First-principles data

r²SCAN+rVV10 run on ordered BaSe0.75S0.25 [R-3m, rhombohedral] finished: bulk modulus B_0 = 42 GPa